| formula | symmetry | functional | remark | density of states within about 0.2 eV of the Fermi level [states/eV per atom] |
|---|---|---|---|---|
| Mg-Pt-Pd compound MgPt₆Pd | Fm3̄m, #225 | SG4 | doubtful | 0.993 |